First-principles data

[r2SCAN+rVV10] anorpiment (As2S3): average As Bader charge = 0.87 e, average S Bader charge = -0.58 e
[r2SCAN+rVV10] NbTe4 [P4/mcc, No. 124]: closest Nb–Te contact distance = 2.89 Å
[r2SCAN meta-GGA] CaAg5In [I-4m2, No. 119]: intrinsic resistivity at 300 K = 16.3 uOhm cm
[Boltzmann equation in PET-MAD, on a structure that the potential relaxed and DFT didn't] ScInS3 [I41/amd, No. 141], temperature: 300: directionally averaged lattice contribution to the thermal conductivity at 300 K (MLFF + BTE) = 3.71 W/mK, maximum directional lattice thermal conductivity κ_lat at T = 300 K (BTE with MLIP force constants) = 3.82 W/mK, lattice contribution to the thermal conductivity at 300 K, minimized over direction (Boltzmann equation, ML interatomic potential) = 3.50 W/mK, highest-to-lowest directional ratio of lattice thermal conductivity κ_l at 300 K obtained by solving the BTE with a machine learning potential (MLP) = 1.09, average lattice thermal conductivity without isotope scattering at 300 K from the Boltzmann transport equation with a machine-learned interatomic potential = 3.72 W/mK, avg. phonon linewidth/frequency (300 K, BTE, ML potential) = 1.87 %